DFT results

Compound, Symmetry, Theory, Remark, LO phonon frequency at Γ [1/cm], experiment
wurtzite cadmium selenide, "P63mc, hexagonal", B3LYP, the highest of several in any direction, 196, zone-centre LO phonon = 26.3 meV
inverse spinel nickel ferrite, "Imma, orthorhombic", r2SCAN+D4, the highest of several in any direction; with HSE06's ε∞, 697, -